Task: estimate the DFT (PBEsol) result for RbTlSe [R3m, no. 160].
Answer: unit cell volume (hexagonal axes) 324.2 Å³ and number of formula units Z 3

Task: estimate the GAM result for Ca2RhPdGa [Imm2, no. 44].
Answer: unit cell volume 224.4 Å³ and number of formula units Z 2

Task: estimate the optPBE-vdW result for Ni3Se4 [Fd-3m, no. 227].
Answer: unit cell volume 1025 Å³ and number of formula units Z 8

Q: What does PET-MAD-S 1.6+D3(BJ) (machine-learned potential) give for CCl2F2 [Fdd2, no. 43]?
A: The unit cell volume is 785.7 Å³ and the number of formula units Z is 8.

Task: estimate the DFT (r2SCAN) result for ScZrN2 [R-3m, no. 166].
Answer: unit cell volume (hexagonal axes, Z = 3) 140.5 Å³

Q: What does DFT-LDA give for BeSiSb2 [I-42d, no. 122]?
A: The unit cell volume is 376.2 Å³, the number of atoms in the cell is 16 and the volume per atom is 23.51 Å³.

Task: estimate the hybrid DFT (HSE06) result for IrSiS [P21/c, no. 14].
Answer: unit cell volume 185.6 Å³ and number of atoms in the cell 12

Task: estimate the r²SCAN+rVV10 result for CuAuAgIn [I-4m2, no. 119].
Answer: unit cell volume (8 atoms) 132.7 Å³ and volume per atom 16.59 Å³

Task: estimate the TPSS result for Ta3VNb2N6 [P31m, no. 157].
Answer: unit cell volume (12 atoms) 136.2 Å³ and volume per atom 11.35 Å³

Q: What does DFT (r2SCAN) give for SrBaZrVO6 [F-43m]?
A: The unit cell volume is 524.0 Å³ and the number of formula units Z is 4.

Q: What does DFT (r2SCAN) give for W7Re2B4C7 [P-6m2, no. 187]?
A: The unit cell volume (20 atoms) is 200.6 Å³.

Task: estimate the r²SCAN+rVV10 result for Bi2InS4 [Pbam].
Answer: unit cell volume (14 atoms) 337.5 Å³ and volume per atom 24.11 Å³

Task: estimate the DFT (PBE) result for fcc Cu.
Answer: unit cell volume (4 atoms) 48.31 Å³

Task: estimate the DFT (PBEsol) result for WGeSi [C2/m, no. 12].
Answer: unit cell volume 340.1 Å³ and number of atoms in the cell 24

Q: What does DFT (r2SCAN) give for CsRbLa2O4 [P-6m2]?
A: The unit cell volume (8 atoms) is 163.5 Å³.

Q: What does DFT (r2SCAN) give for ZnCdTe2 [P4/mmm, no. 123]?
A: The unit cell volume is 104.1 Å³ and the number of formula units Z is 1.

Task: estimate the DFT (r2SCAN) result for KCuHF6 [P1].
Answer: unit cell volume (Z = 1) 114.7 Å³

Task: estimate the DFT (PBE) result for Ti4Mo2BN [P-3m1, no. 164].
Answer: unit cell volume 109.0 Å³ and number of atoms in the cell 8

Task: estimate the optPBE-vdW result for ordered Ga0.4Sc0.6N [R3m, no. 160].
Answer: unit cell volume (hexagonal axes, 30 atoms) 408.4 Å³

Q: What does PET-OMAD-S (machine-learned potential) give for HfVMoGa4 [I-4m2, no. 119]?
A: The unit cell volume (Z = 2) is 213.7 Å³.

Q: What does DFT (r2SCAN) give for Ag2S [Fm-3m, no. 225]?
A: The unit cell volume (12 atoms) is 237.3 Å³ and the volume per atom is 19.78 Å³.

Task: estimate the DFT (PBE) result for rhombohedral Bi.
Answer: unit cell volume (hexagonal axes) 220.9 Å³ and number of atoms in the cell 6

Q: What does DFT (r2SCAN) give for KMoSe2 [P-1]?
A: The unit cell volume is 408.2 Å³ and the number of atoms in the cell is 16.

Q: What does DFT (r2SCAN) give for CuVO3 [P21/m, no. 11]?
A: The unit cell volume (20 atoms) is 219.0 Å³.

Task: estimate the r²SCAN+rVV10 result for monoclinic GeP.
Answer: unit cell volume (Z = 12) 513.1 Å³

Q: What does r²SCAN+rVV10 give for CsTlCl3 [I4/m, no. 87]?
A: The unit cell volume is 670.0 Å³ and the number of atoms in the cell is 20.

Task: estimate the MACE-MPA-0+D3(BJ) (machine-learned potential) result for LiAgIn2S4 [I-4, no. 82].
Answer: unit cell volume (16 atoms) 372.4 Å³ and volume per atom 23.27 Å³

Q: What does DFT (PBE) give for BaSnHf2O6 [P4/mmm, no. 123]?
A: The unit cell volume (10 atoms) is 144.6 Å³.

Task: estimate the r²SCAN+rVV10 result for ordered InAs0.75P0.25 [Pmm2, no. 25].
Answer: unit cell volume (8 atoms) 219.4 Å³ and volume per atom 27.43 Å³

Q: What does SevenNet-0 (machine-learned potential) give for Ge2Sb2S2Te3 [Cm, no. 8]?
A: The unit cell volume (Z = 2) is 567.6 Å³.

Q: What does r²SCAN+U give for Gd2TiO5 [Pnma, no. 62]?
A: The unit cell volume (32 atoms) is 445.8 Å³.

Task: estimate the DFT (r2SCAN) result for Hf2CoCu [P4/mmm, no. 123].
Answer: unit cell volume (4 atoms) 64.91 Å³